Computed values

At the PET-OMat-S (machine-learned potential) level, the (010) surface of Co2PdNi3 (space group C2/m) (11.4 Å film) shows a surface energy γ of 2.35 J m⁻².

At the r²SCAN shifted to the HSE06 gap level, Na2Cu2PuS4 (space group C2/m) shows a long-wavelength index of refraction of 2.73, an optical permittivity ε_opt of 7.47, a refractive index at 589 nm of 2.79, a long-wavelength Δn of 0.667, a 589 nm birefringence of 0.637 and a direct absorption onset at α = 1 μm⁻¹ of 1.31 eV.

At the r²SCAN level, B2 BeRh shows a temperature coefficient of resistivity at 300 K of 0.40 % per K, a resistivity ρ at T = 77 K of 0.72 μΩ cm, a resistivity of a 8 nm nanowire along the most favorable of the three axes at 300 K of 12 μΩ cm, a current-weighted electron mean free path at 300 K of 9.8 nm, a Drude lifetime τD at T = 300 K of 10 fs and a κe (Wiedemann–Franz, 300 K) of 120 W/m-K.

According to r²SCAN+rVV10, a film of CaAl₄O₇ (100) [C2/c] on MgF₂ (101) [P4₂/mnm] has a W_sep of 1.00 J m⁻², a shortest interatomic distance across the interface of 1.88 Å and an interface dipole potential of -0.92 eV.

According to r²SCAN+U, MgCoP₂O₇ (magnesium cobalt diphosphate) (space group C2) has an absolute value of the nuclear quadrupole coupling constant of cobalt of 107 MHz, a highest NQR transition frequency for Co of 22.3 MHz, an electric field gradient Vzz at P of 6.62 ×10²¹ V/m² and a (Vxx − Vyy)/Vzz at the P site of 0.06.

At the r²SCAN level, Mg8B5N10I (space group Imma) (at 600 K) shows a κL,a of 4.9 W/m-K, a κ_lat (b axis) of 3.7 W/m-K and a c-axis phonon thermal conductivity kph of 4.0 W/m-K.

According to r²SCAN+U, Ruddlesden–Popper dipotassium nickel tetrafluoride has a closest Ni–F contact distance of 2.00 Å and a closest K–F contact distance of 2.62 Å.

According to r²SCAN+rVV10, K2SrSnCl6 (space group R3) has an electron effective mass m* of 2.30 m_e.

According to r²SCAN, the (131) surface of Ba2Ca3B2C3N4 (space group Fmmm) (remark: may be polar) has a surface energy γ of 0.97 J m⁻².

When LiNbO3 (R3c) is measured, the longitudinal speed of sound is 6.57 km/s (acoustic velocity for backward Brillouin scattering), the transverse speed of sound is 3600 m/s, or 3.6 km/s (single crystal, quasi-shear wave, about 5 deg from Z axis in Y-Z plane) and the Debye temperature is 569.2 K (293 K, from elastic constants, Hill average from single-crystal elastic constants, resonance). When LiNbO3 (trigonal, R3c) is measured, the Poisson's ratio is 0.258 (single crystal, 293 K, Hill average of single-crystal constants, adiabatic, resonance). At the GGA-PBEsol level, ilmenite-type lithium metaniobate shows an elastic constant C33 of 125.4 GPa, an elastic constant C44 of 21.67 GPa, a Poisson's ratio (Voigt–Reuss–Hill average) of 0.304, a polycrystalline longitudinal elastic wave velocity vl of 5.643 km/s, a transverse sound velocity vt of the polycrystalline aggregate of 2.993 km/s and a θD^el of 447.5 K.

At the GGA-PBEsol level, CsLiRbSb (space group P2₁/m) shows an electron effective mass m* of 0.17 m_e.

At the PET-OMAD-S (machine-learned potential) level, CaS₄Sr (space group P4/nbm) shows an elastic constant C44 of 31.70 GPa, a Poisson's ratio (Voigt–Reuss–Hill average) of 0.249, a polycrystalline longitudinal elastic wave velocity vl of 5.527 km/s, a transverse sound velocity vt of the polycrystalline aggregate of 3.196 km/s and a θD^el of 379.8 K.

According to r²SCANh, CuO₈Ta₃ (space group P6̄2m) has a total magnetic moment per atom of 0.00 μ_B/atom.

According to r²SCAN, Bi₂InS₃Sc₆ (space group C2/m) (remark: without LO-TO splitting) has a highest phonon wavenumber at q = 0 (without LO–TO splitting) of 345 cm^-1.

At the r²SCAN level, IrK₃LiO₄ (space group C2/c) shows a modulus of rigidity of 17.7 GPa, a Young's modulus of 46.7 GPa, a Poisson's ratio of 0.32, a density of 4.31 g/cm3, a bulk modulus (K) of 42.9 GPa and a Ranganathan–Ostoja-Starzewski anisotropy index of 3.0.

According to r²SCAN+D3(BJ), orthorhombic Sb2Se3 (space group Pnma) (-3% biaxial strain in the (010) plane, other dimensions held) has a lowest zone-center optical phonon frequency (negative if imaginary) of 22.28 cm^-1.